r2SCAN predicts that Zr6ON (R-3) has a volume of the unit cell (hexagonal axes, Z = 3) of 435.1 Å³.
PET-OMAD-S (machine-learned potential) predicts that MoSi2-type AlAu$_2$ has a volume of the unit cell (Z = 2) of 96.57 Å³ and a volume per atom of 16.09 Å³.